{"formula": "NbSi2", "sg": "Fm-3m", "xc": "MACE-MPA-0 (machine-learned potential)", "unit cell volume (Z = 4) [Å³]": 224.7}
{"formula": "cubic La1 N4 Sm3", "sg": "#221", "xc": "PET-OMat-S (machine-learned potential)", "unit cell volume (Z = 1) [Å³]": 135.2}
{"formula": "Ca3CuGa2", "sg": "Pnma", "xc": "r²SCAN", "unit cell volume (24 atoms) [Å³]": 607.2, "volume per atom [Å³]": 25.30}
{"formula": "rhombohedral As8 Ni1 Pt3", "sg": "#148", "xc": "PET-OMat-S (machine-learned potential)", "unit cell volume (hexagonal axes) [Å³]": 648.0, "number of atoms in the cell": 36}